First-principles data

- Cu2Au4O3 (space group R-3m): DFT-r2SCAN volume of the unit cell (hexagonal axes) 355.1 Å³, number of formula units Z 3
- VAgRb2S4 (space group Fddd, No. 70): DFT-r2SCAN cell volume V 1830 Å³, number of atoms in the cell 64